Simulation summary

Ti$_2$MoAl [#123] / r2SCAN+SOC / unit cell volume (Z = 1): 64.17 Å³
ZrBrCl [#160] / r2SCAN+rVV10 / unit cell volume (hexagonal axes, Z = 3): 207.9 Å³
Be$_7$HgSi$_8$As$_4$P$_{12}$ [#1] / HSE06 hybrid DFT / unit cell volume (32 atoms): 565.8 Å³
marcasite-type FeP$_2$ [#58] / r2SCAN meta-GGA / unit cell volume (Z = 2): 75.24 Å³
AgGeP$_2$ [#122] / HSE06 hybrid DFT / unit cell volume: 338.8 Å³ / number of formula units Z: 4
Sr$_3$SnTe$_4$ [#221] / r2SCAN meta-GGA / unit cell volume (8 atoms): 293.1 Å³
Pt$_2$Pb$_5$ [#166] / MACE-MPA-0 (machine-learned potential) / unit cell volume (hexagonal axes, 21 atoms): 588.2 Å³
YAl$_2$Hf$_3$C$_5$N [#1] / r2SCAN meta-GGA / unit cell volume: 153.8 Å³ / number of formula units Z: 1
pyrite-type SiAs$_2$ / OFR2 / unit cell volume (12 atoms): 220.1 Å³
HfO$_2$ [#205] / PET-OMAD-S (machine-learned potential) / unit cell volume (12 atoms): 135.0 Å³
HfSi$_5$C$_6$ [#146] / BLYP / unit cell volume (hexagonal axes, Z = 3): 418.7 Å³
Ga5N2As3 [R3m] / r2SCAN meta-GGA / unit cell volume (hexagonal axes): 539.3 Å³ / number of formula units Z: 3 / volume per atom: 17.98 Å³
NaBeSb [#129] / HSE06 hybrid DFT / unit cell volume: 127.6 Å³ / number of atoms in the cell: 6
Hf2GeNbO8 [Amm2] / PET-OMat-S (machine-learned potential) / unit cell volume: 270.2 Å³ / number of atoms in the cell: 24
In$_2$GaP$_2$As [#156] / PET-OMAD-S (machine-learned potential) / unit cell volume: 147.3 Å³ / number of atoms in the cell: 6
RhPtAs [#216] / PET-OMat-S (machine-learned potential) / unit cell volume (12 atoms): 198.9 Å³ / volume per atom: 16.58 Å³